When Cd7S5SeTe (R3m) is calculated with DFT-r2SCAN, the volume of the conventional unit cell (hexagonal axes, Z = 3) is 914.3 Å³ and the volume per atom is 21.77 Å³. We ran DFT-r2SCAN on orthorhombic Ca4IrZn3 (Pmm2, No. 25) and found that its volume of the conventional unit cell (Z = 1) is 200.0 Å³. When rhombohedral InGa2BAs4 (R3m, No. 160) is calculated with DFT-r2SCAN, the volume of the conventional unit cell (hexagonal axes) is 525.3 Å³ and the number of formula units Z is 3. We ran PET-OMat-S (machine-learned potential) on ZrMoMn2Ru4 (R-3m) and found that its volume of the conventional unit cell (hexagonal axes, Z = 3) is 360.7 Å³.